DFT results

When a-Ge37Te63 is calculated with r2SCAN+rVV10 (remark: a learned potential made the glass; this method failed its lab check; its conductivities tend to be low), the Allen-Feldman thermal conductivity (600 K) is 0.142 W/(m K).
When amorphous 71.8SiO2–17.6Al2O3–10.6GeO2 (mol%) is calculated with r2SCAN+rVV10 (remark: a learned potential made the glass; this method failed its lab check; its conductivities tend to be low), the Allen-Feldman thermal conductivity (600 K) is 1.06 W/(m K).
When amorphous In71Sn18Al11 oxide is calculated with r2SCAN+rVV10 (remark: a learned potential made the glass; this method failed its lab check; its conductivities tend to be low), the Allen-Feldman thermal conductivity (600 K) is 0.880 W/(m K).
When amorphous 49.3Bi2O3–50.7PbO (mol%) is calculated with r2SCAN+rVV10 (remark: a learned potential made the glass; the cells have voids; this method failed its lab check; its conductivities tend to be low), the Allen-Feldman thermal conductivity (100 K) is 0.213 W/(m K), the Allen-Feldman thermal conductivity (150 K) is 0.275 W/(m K), the Allen-Feldman thermal conductivity (200 K) is 0.320 W/(m K), the Allen-Feldman thermal conductivity (250 K) is 0.350 W/(m K), the Allen-Feldman thermal conductivity (400 K) is 0.396 W/(m K) and the Allen-Feldman thermal conductivity (500 K) is 0.409 W/(m K).
When a-Hf0.7Lu0.3O0.74N0.74 is calculated with r2SCAN+rVV10 (remark: a learned potential made the glass; this method failed its lab check; its conductivities tend to be low), the Allen-Feldman thermal conductivity (600 K) is 0.906 W/(m K).
We ran r2SCAN+rVV10 on amorphous As29Se71 (remark: a learned potential made the glass; this method failed its lab check; its conductivities tend to be low) and found that its Allen-Feldman thermal conductivity (600 K) is 0.146 W/(m K).
We ran r2SCAN+rVV10 on amorphous 85SiO2–15MgO (mol%) (remark: a learned potential made the glass; this method failed its lab check; its conductivities tend to be low) and found that its Allen-Feldman thermal conductivity (100 K) is 0.471 W/(m K), its Allen-Feldman thermal conductivity (150 K) is 0.654 W/(m K), its Allen-Feldman thermal conductivity (200 K) is 0.780 W/(m K), its Allen-Feldman thermal conductivity (250 K) is 0.871 W/(m K), its Allen-Feldman thermal conductivity (400 K) is 1.03 W/(m K) and its Allen-Feldman thermal conductivity (500 K) is 1.09 W/(m K).
When amorphous 60.6SiO2–18.7B2O3–10.3Al2O3–10.3GeO2 (mol%) is calculated with r2SCAN+rVV10 (remark: a learned potential made the glass; this method failed its lab check; its conductivities tend to be low), the Allen-Feldman thermal conductivity (600 K) is 0.887 W/(m K).
When amorphous 52.6HfO2–14.3Al2O3–19.4ZrO2–13.7SiO2 (mol%) is calculated with r2SCAN+rVV10 (remark: a learned potential made the glass; this method failed its lab check; its conductivities tend to be low), the Allen-Feldman thermal conductivity (600 K) is 1.04 W/(m K).
When amorphous 78.8ZnO–21.2In2O3 (mol%) is calculated with r2SCAN+rVV10 (remark: a learned potential made the glass; this method failed its lab check; its conductivities tend to be low), the Allen-Feldman thermal conductivity (600 K) is 0.884 W/(m K).
We ran r2SCAN+rVV10 on a-Si18Te82 (remark: a learned potential made the glass; this method failed its lab check; its conductivities tend to be low) and found that its Allen-Feldman thermal conductivity (100 K) is 0.118 W/(m K), its Allen-Feldman thermal conductivity (150 K) is 0.122 W/(m K), its Allen-Feldman thermal conductivity (200 K) is 0.124 W/(m K), its Allen-Feldman thermal conductivity (250 K) is 0.124 W/(m K), its Allen-Feldman thermal conductivity (400 K) is 0.125 W/(m K) and its Allen-Feldman thermal conductivity (500 K) is 0.126 W/(m K).
When a-Sb42Ge22Se36 is calculated with r2SCAN+rVV10 (remark: a learned potential made the glass; this method failed its lab check; its conductivities tend to be low), the Allen-Feldman thermal conductivity (600 K) is 0.164 W/(m K).
We ran r2SCAN+rVV10 on a-B50N50 (2.735 g/cm3) (remark: a learned potential made the glass; this method failed its lab check; its conductivities tend to be low) and found that its Allen-Feldman thermal conductivity (600 K) is 2.98 W/(m K).
We ran r2SCAN+rVV10 on a-H40N30Si30 (2.188 g/cm3) (remark: a learned potential made the glass; this method failed its lab check; its conductivities tend to be low) and found that its Allen-Feldman thermal conductivity (100 K) is 0.324 W/(m K), its Allen-Feldman thermal conductivity (150 K) is 0.469 W/(m K), its Allen-Feldman thermal conductivity (200 K) is 0.577 W/(m K), its Allen-Feldman thermal conductivity (250 K) is 0.663 W/(m K), its Allen-Feldman thermal conductivity (400 K) is 0.835 W/(m K) and its Allen-Feldman thermal conductivity (500 K) is 0.901 W/(m K).
When amorphous Si75P25 oxide is calculated with r2SCAN+rVV10 (remark: a learned potential made the glass; this method failed its lab check; its conductivities tend to be low), the Allen-Feldman thermal conductivity (100 K) is 0.403 W/(m K), the Allen-Feldman thermal conductivity (150 K) is 0.556 W/(m K), the Allen-Feldman thermal conductivity (200 K) is 0.663 W/(m K), the Allen-Feldman thermal conductivity (250 K) is 0.743 W/(m K), the Allen-Feldman thermal conductivity (400 K) is 0.887 W/(m K) and the Allen-Feldman thermal conductivity (500 K) is 0.940 W/(m K).